Computed values

According to DFT-r2SCAN, CaIrSn (space group P-62m, No. 189) has a unit cell volume (Z = 3) of 192.5 Å³ and a volume per atom of 21.39 Å³.
At the SG4 level, Hf3Sn (space group Pm-3n, No. 223) shows a unit cell volume (Z = 2) of 168.6 Å³.
According to GFN1-xTB (tight binding), CSi3 (space group P-4m2, No. 115) has a unit cell volume (Z = 1) of 64.14 Å³.
At the DFT-PBE level, Ti3GeO8 (space group P4/mmm, No. 123) shows a unit cell volume of 113.1 Å³, a number of atoms in the cell of 12 and a volume per atom of 9.425 Å³.